Simulation summary

Ca₂Pd₅Zn₁₂ (R-3m) by r2SCAN => plasma frequency 4.45 eV, rms Fermi velocity 5.75 ×10⁵ m/s, resistivity times mean free path 15.2 ×10⁻¹⁶ Ω m², lowest plasma frequency 4.05 eV, highest plasma frequency 5.16 eV, resistivity times mean free path along best axis 11.8 ×10⁻¹⁶ Ω m²
Ag3AsS4 (Pmn21), Ni on As's site by r2SCAN with HSE06 band edges => unpaired electrons (charge +1) 0.00, unpaired electrons (charge 0) 1, unpaired electrons (charge -1) 2, unpaired electrons (charge -2) 3
Ti₈Al₄CO₃ (P-3m1) by r2SCAN => states at the Fermi level 0.55 per eV per atom
NH4Cu(HSeO3)2Cl (Pnma) by r2SCAN (remark: has imaginary modes) => highest phonon frequency 3417 cm-1, highest longitudinal phonon frequency at gamma 3417 cm-1